formula; space group; method; fully quasi-harmonic average linear thermal expansivity at 300 K using the PBEsol functional [×10⁻⁶ K⁻¹]; fraction of the positive expansion contribution compensated by NTE modes (mode Grüneisen parameter γi < 0) at 300 K, calculated with PBEsol [%]
monoclinic Y₂Al₂Sn₃; C2/m; PBEsol; 15.4; 0.00